Calculated properties

With r2SCAN, we obtain for orthorhombic ordered LaIn₀.₇₅Ga₀.₂₅ (space group #25) a unit cell volume of 256.2 Å³ and a number of atoms in the cell of 8. With r2SCAN, we obtain for tetragonal Ce₃Cr₂N₆ (space group #139) a unit cell volume of 275.4 Å³ and a number of formula units Z of 2.